Crystal  Space group  Functional  Remark  Result
orthorhombic SmAlO$_3$ (samarium orthoaluminate)  #62  HSE  -  cell volume 208.4 Å³; number of formula units Z 4; volume per atom 10.42 Å³
orthorhombic indium tungsten oxide InWO$_4$  #65  GGA-PBEsol  -  cell volume 145.1 Å³; number of formula units Z 2
MoVS3Se  Pm  r²SCAN+D3(BJ)-ATM  -  cell volume (Z = 2) 221.2 Å³; volume per atom 18.43 Å³
tetragonal In-Pb-Bi compound InPb$_2$Bi  #123  r²SCAN+rVV10  -  cell volume 119.4 Å³; number of formula units Z 1; volume per atom 29.84 Å³
trigonal ordered GeS$_{1.5}$Se$_{0.5}$  #156  PBE+D3(BJ)  -  cell volume 119.9 Å³; number of atoms in the cell 6
orthorhombic La-Pd-Al compound La$_2$Pd$_4$Al$_3$  #64  r²SCAN  -  cell volume 694.4 Å³; number of formula units Z 4; volume per atom 19.29 Å³
monoclinic sodium silver calcium chloride Na$_2$Ag$_2$CaCl$_6$  #12  r²SCAN+rVV10  -  cell volume (22 atoms) 509.5 Å³
monoclinic cadmium zinc oxide CdZn$_3$O$_4$  #8  PBE+D3(BJ)  -  cell volume 211.2 Å³; number of formula units Z 2
SrMgH2F2  Cmc21  r²SCAN+rVV10  -  cell volume (Z = 4) 308.6 Å³
rhombohedral Cr$_2$GeSe$_6$Si  #146  DFT-LDA  -  cell volume (hexagonal axes) 628.5 Å³; number of formula units Z 3
cubic Cr-Co-Ga compound Cr$_2$CoGa  #225  optB86b-vdW  -  cell volume (Z = 4) 197.7 Å³
monoclinic NaN$_3$ (sodium azide)  #12  PET-OMat-S (machine-learned potential)  -  cell volume (8 atoms) 120.9 Å³
BeTiO3  Cc  r²SCAN  -  cell volume (20 atoms) 235.6 Å³
orthorhombic lutetium manganese carbide Lu$_4$Mn$_{13}$C$_4$  #65  GGA-PBE  -  cell volume (42 atoms) 570.4 Å³
triclinic magnesium tantalum oxide Mg$_5$Ta$_4$O$_{15}$  #1  r²SCAN  -  cell volume 263.5 Å³; number of formula units Z 1
RuCoAl2  Cmmm  r²SCAN+rVV10  -  cell volume 196.5 Å³; number of atoms in the cell 16
TiP4  Cmmm  r²SCAN+D3(BJ)  -  cell volume 159.1 Å³; number of atoms in the cell 10; volume per atom 15.91 Å³
rhombohedral BiCrO$_3$ (bismuth chromite)  #167  PET-OMat-S (machine-learned potential)  not the ground state  cell volume (hexagonal axes) 362.2 Å³; number of formula units Z 6; volume per atom 12.07 Å³
alpha-yttrium sulfide fluoride  #129  HSE  -  cell volume (Z = 2) 96.90 Å³
CeLaSb2Te2  P4mm  GGA-PBEsol  -  cell volume (6 atoms) 174.2 Å³
hexagonal close-packed lutetium  -  r²SCAN  -  cell volume 59.26 Å³; number of atoms in the cell 2
monoclinic Y-Sc-Ni compound Y$_3$Sc$_3$Ni  #12  r²SCAN  -  cell volume 731.6 Å³; number of formula units Z 4
AlB2-type BaGa$_2$  #191  vdW-DF2  -  cell volume 97.88 Å³; number of atoms in the cell 3; volume per atom 32.63 Å³
orthorhombic BaI2  Pnma  r²SCAN  -  cell volume (Z = 4) 522.7 Å³; volume per atom 43.56 Å³